First-principles data

Within r2SCAN+D4, triclinic AuSeO3 (space group P-1) is found to have a unit cell volume (Z = 2) of 155.6 Å³.
Within optB88-vdW, trigonal Hf2WSiO8 (space group P3m1) is found to have a volume of the conventional unit cell (12 atoms) of 305.6 Å³.
Within DFT-PBEsol, rhombohedral Ga4Ir2Sc (space group R-3m) is found to have a unit cell volume (hexagonal axes, 21 atoms) of 332.9 Å³.
Within vdW-DF3-opt2, 1T-HfS2 (space group P-3m1) is found to have a unit cell volume of 65.61 Å³, a number of atoms in the cell of 3 and a volume per atom of 21.87 Å³.
monoclinic Ni10CrV (space group C2/m) was studied in N12, where its unit cell volume equals 254.1 Å³, its number of atoms in the cell equals 24 and its volume per atom equals 10.59 Å³.
Within r2SCAN+rVV10, orthorhombic SnCo4Y (space group Cmmm) is found to have a cell volume V (Z = 2) of 187.4 Å³.
orthorhombic LaTe3 (space group Cmcm) was studied in r2SCANh, where its unit cell volume (16 atoms) equals 531.4 Å³ and its volume per atom equals 33.21 Å³.
Within DFT-PBEsol, rhombohedral WMg3O6 (space group R-3) is found to have a unit-cell volume (hexagonal axes) of 655.7 Å³ and a number of formula units Z of 6.